{"compound": "copper cobalt oxide (Cu3Co4O12)", "space_group": "Im-3, #204", "method": "r2SCAN+U", "avg. Bader charge (Cu) [e]": 1.38, "avg. Bader charge (Co) [e]": 1.64, "avg. Bader charge (O) [e]": -0.89}
{"compound": "PdCd2In", "space_group": "P63/mmc", "method": "r²SCAN", "avg. Bader charge (Pd) [e]": -0.77, "avg. Bader charge (Cd) [e]": 0.20, "avg. Bader charge (In) [e]": 0.38}
{"compound": "Mn3RuN", "space_group": "Pmmm", "method": "r²SCAN", "avg. Bader charge (Mn) [e]": 0.79, "avg. Bader charge (Ru) [e]": -0.77, "avg. Bader charge (N) [e]": -1.58}
{"compound": "WCaSrBaO6", "space_group": "Cm, #8", "method": "r²SCAN", "avg. Bader charge (Ba) [e]": 1.59, "avg. Bader charge (Sr) [e]": 1.65, "avg. Bader charge (Ca) [e]": 1.57, "avg. Bader charge (W) [e]": 3.14, "avg. Bader charge (O) [e]": -1.32}
{"compound": "Ca-In-Bi compound CaInBi2", "space_group": "P4/mmm, #123", "method": "r2SCAN+rVV10", "avg. Bader charge (Ca) [e]": 1.36, "avg. Bader charge (In) [e]": -0.08, "avg. Bader charge (Bi) [e]": -0.64}
{"compound": "C3H10Cl2N2", "space_group": "P2_1/c, #14", "method": "r2SCAN+rVV10", "avg. Bader charge (C) [e]": 0.26, "avg. Bader charge (H) [e]": 0.18, "avg. Bader charge (N) [e]": -0.75, "avg. Bader charge (Cl) [e]": -0.51}
{"compound": "Sr-Y-Sn compound Sr2Y3Sn4", "space_group": "P2_1/c, #14", "method": "r²SCAN", "avg. Bader charge (Sr) [e]": 1.34, "avg. Bader charge (Y) [e]": 1.54, "avg. Bader charge (Sn) [e]": -1.83}
{"compound": "FrLaHgSe3", "space_group": "Cmcm", "method": "r2SCAN+rVV10", "avg. Bader charge (Fr) [e]": 0.82, "avg. Bader charge (La) [e]": 1.85, "avg. Bader charge (Hg) [e]": 0.24, "avg. Bader charge (Se) [e]": -0.97}
{"compound": "C10H11NO2", "space_group": "P2_1, #4", "method": "r2SCAN+rVV10", "avg. Bader charge (C) [e]": 0.30, "avg. Bader charge (H) [e]": 0.06, "avg. Bader charge (O) [e]": -1.17, "avg. Bader charge (N) [e]": -1.32}
{"compound": "Sc-Fe-Ga compound Sc2Fe3Ga", "space_group": "R-3m, #166", "method": "r²SCAN", "avg. Bader charge (Sc) [e]": 1.43, "avg. Bader charge (Fe) [e]": -0.67, "avg. Bader charge (Ga) [e]": -0.84}
{"compound": "K2NaRuF6", "space_group": "P21/c", "method": "r²SCAN", "avg. Bader charge (K) [e]": 0.90, "avg. Bader charge (Na) [e]": 0.90, "avg. Bader charge (Ru) [e]": 1.78, "avg. Bader charge (F) [e]": -0.75}
{"compound": "Y6SiAs2S3", "space_group": "C2/m, #12", "method": "r²SCAN", "avg. Bader charge (Y) [e]": 1.78, "avg. Bader charge (Si) [e]": -2.13, "avg. Bader charge (As) [e]": -1.91, "avg. Bader charge (S) [e]": -1.58}
{"compound": "ScSbO3", "space_group": "C2/c, #15", "method": "r²SCAN", "avg. Bader charge (Sc) [e]": 2.13, "avg. Bader charge (Sb) [e]": 1.91, "avg. Bader charge (O) [e]": -1.35}
{"compound": "rubidium manganese titanium chloride (RbMnTiCl6)", "space_group": "C2/c, #15", "method": "r2SCAN+U+rVV10", "avg. Bader charge (Rb) [e]": 0.89, "avg. Bader charge (Mn) [e]": 1.46, "avg. Bader charge (Ti) [e]": 1.94, "avg. Bader charge (Cl) [e]": -0.72}
{"compound": "potassium sodium scandium bromide (K2NaScBr6)", "space_group": "P2_1/c, #14", "method": "r2SCAN+rVV10", "avg. Bader charge (K) [e]": 0.86, "avg. Bader charge (Na) [e]": 0.87, "avg. Bader charge (Sc) [e]": 1.94, "avg. Bader charge (Br) [e]": -0.75}
{"compound": "rhodium palladium silicide (Rh4Pd5Si4)", "space_group": "I4/m, #87", "method": "r²SCAN", "avg. Bader charge (Rh) [e]": -0.56, "avg. Bader charge (Pd) [e]": -0.29, "avg. Bader charge (Si) [e]": 0.92}